First-principles data

Zr2S3Se [Cm]; r²SCAN+D3(BJ); mean Zr-site bond distance (CN = 4): 2.607 Å